Simulation summary

Within rVV10, tetragonal Ni₂PdGe (nickel palladium germanide) in P4/mmm, no. 123 is found to have a volume of the unit cell of 52.31 Å³ and a number of formula units Z of 1.
cotunnite hafnium oxide was studied in PBEsol, where its volume of the conventional unit cell (12 atoms) equals 117.0 Å³ and its volume per atom equals 9.750 Å³.
Within r²SCAN, orthorhombic B₄O₅F₂ in Cmc2₁, no. 36 is found to have a unit cell volume of 378.4 Å³ and a number of formula units Z of 4.
Within PET-OMAD-S (machine-learned potential), orthorhombic AgRhSnS₄ (silver rhodium tin sulfide) in Imma, no. 74 is found to have a cell volume V of 553.5 Å³ and a number of atoms in the cell of 28.
orthorhombic LaSc₄Te₆ (lanthanum scandium telluride) in Cmcm, no. 63 was studied in r2SCAN+rVV10, where its cell volume V equals 1226 Å³, its number of formula units Z equals 4 and its volume per atom equals 27.86 Å³.
Within PBE, TiAl3-type TaGa₃ is found to have a volume of the conventional unit cell (Z = 2) of 129.2 Å³.
Ta6WIr5 in Cmmm was studied in HISS, where its cell volume V equals 383.2 Å³ and its number of formula units Z equals 2.
Within EAM (force field), bcc iron is found to have a cell volume V of 23.28 Å³ and a number of atoms in the cell of 2.
Within r2SCAN+rVV10, monoclinic K₃InCl₆ (potassium indium chloride) in P2₁/c, no. 14 is found to have a unit-cell volume of 1104 Å³ and a number of atoms in the cell of 40.
monoclinic MgTl₂SiTeSe₃ in Cm, no. 8 was studied in AM05, where its unit cell volume equals 451.8 Å³ and its number of atoms in the cell equals 16.
Within r²SCAN, monoclinic LaSeS in P2₁/c, no. 14 is found to have a conventional cell volume (Z = 4) of 295.6 Å³ and a volume per atom of 24.63 Å³.
Within PBEsol, IrAu2CdZn4 in R-3m is found to have a conventional cell volume (hexagonal axes) of 365.0 Å³ and a number of formula units Z of 3.